Calculated properties

* trigonal CdGe$_3$C$_2$ in P3m1, No. 156, under 5 GPa: r2SCAN lowest optical phonon frequency at Γ (imaginary shown as negative) 63.49 cm^-1